First-principles data

* V4NiGaC2 (space group P-6m2): HSE unit cell volume 88.49 Å³, number of formula units Z 1
* Hg₂Ge₂N₃Cl₃ (space group R3): r²SCAN unit cell volume (hexagonal axes, 30 atoms) 518.1 Å³
* Pa₂CoC₂ (space group I4/mmm): r²SCAN unit cell volume (10 atoms) 154.3 Å³, volume per atom 15.43 Å³
* L10 PtZn (space group P4/mmm): PET-OMAD-S (machine-learned potential) volume of the unit cell 27.88 Å³, number of formula units Z 1
* CdS (space group R3m): DFT-LDA conventional cell volume (hexagonal axes) 710.2 Å³, number of atoms in the cell 30
* BaSr₂MgSi₂O₈ (space group P-3m1): HSE cell volume V (Z = 1) 183.7 Å³
* PbOsPAs (space group P3m1): GGA-PBEsol unit cell volume 94.35 Å³, number of formula units Z 1
* Cu₂BeGeS₄ (space group I-42m): r²SCAN unit cell volume 274.2 Å³, number of formula units Z 2
* Ba₄Co₂Ga₂O₁₁ (space group R-3m): r2SCAN+U unit cell volume (hexagonal axes) 809.4 Å³, number of atoms in the cell 57, volume per atom 14.20 Å³
* Cd2HgSSe2 (space group P3m1): MACE-MPA-0 (machine-learned potential) volume of the unit cell (Z = 1) 175.1 Å³, volume per atom 29.19 Å³
* TiZn (space group P4/mmm): HSE unit cell volume 31.20 Å³, number of atoms in the cell 2
* MgCl₂ (space group P-4m2): DFT-LDA cell volume V (Z = 1) 72.72 Å³
* V2O5 (space group C2/m): r²SCAN volume of the unit cell (Z = 2) 178.5 Å³
* CdAs₂O₆ (space group P-31m): GGA-PBEsol unit cell volume (Z = 1) 101.6 Å³
* Y₃WB₇ (space group Cmcm): r²SCAN unit cell volume 526.2 Å³, number of formula units Z 4
* HfTiMoCu (space group F-43m): HSE unit cell volume (Z = 4) 259.7 Å³